| compound | symmetry | case | functional | remark | result |
|---|---|---|---|---|---|
| Mg-Co-Zn-Sn compound MgCo$_{2}$Zn$_{3}$Sn$_{2}$ | #156 | - | PBEsol | - | density of states within about 0.4 eV of the Fermi level 0.489 states/eV per atom |
| Ta-Mo-Co-Pt compound TaMoCoPt | #2 | - | r2SCAN | - | density of states within about 0.4 eV of the Fermi level 0.640 states/eV per atom |
| Bi$_{2}$SbSe$_{4}$ | #74 | in the unit cell of Bi$_{2}$SbTe$_{4}$ | optB86b-vdW | - | density of states within about 0.4 eV of the Fermi level 0.434 states/eV per atom |
| As | #12 | - | rVV10 | - | density of states within about 0.4 eV of the Fermi level 0.129 states/eV per atom; highest zone-centre vibration of the computed cell 247.5 cm⁻¹ |
| scandium indium yttrium antimonide (Sc$_{2}$In$_{3}$YSb$_{6}$) | #156 | - | r2SCAN | - | density of states within about 0.4 eV of the Fermi level 0.405 states/eV per atom |
| Zr-Cu-Zn compound ZrCu$_{9}$Zn$_{2}$ | #12 | neutral zirconium-on-zinc antisite, 36-atom supercell | PBEsol | - | density of states within about 0.4 eV of the Fermi level 0.477 states/eV per atom |
| Mo-Mn-Ga compound MoMn$_{2}$Ga | #123 | tungsten at the molybdenum position, W doping level: 25% | PBEsol | - | density of states within about 0.4 eV of the Fermi level 1.009 states/eV per atom; spin polarisation near the Fermi level -27.13 %; largest spin moment on one atom 0.368 μB |
| ruthenium cobalt silicide (RuCoSi$_{4}$) | #166 | at a pressure of 20 GPa | r2SCAN | - | density of states within about 0.4 eV of the Fermi level 0.328 states/eV per atom |
| lanthanum nickel iridium germanide (La$_{2}$Ni$_{3}$IrGe$_{4}$) | #99 | neutral germanium-on-nickel antisite (5-fold site), 30-atom supercell | PBEsol | - | density of states within about 0.4 eV of the Fermi level 0.635 states/eV per atom |
| CdHgS2 | P4/mmm | - | PBEsol | - | density of states within about 0.4 eV of the Fermi level 0.243 states/eV per atom; energy of mixing from CdS and HgS in the Fm-3m structure 5.809 meV/atom |
| Pd4In3 | R-3 | - | r2SCAN+SOC | - | density of states within about 0.4 eV of the Fermi level 0.348 states/eV per atom |
| Co-Pt-Sn compound CoPt$_{9}$Sn$_{2}$ | #123 | neutral platinum-on-tin antisite, 24-atom supercell | r2SCAN+rVV10 | not the ground state | density of states within about 0.4 eV of the Fermi level 0.797 states/eV per atom; spin polarisation near the Fermi level -3.36 %; largest spin moment on one atom 2.426 μB |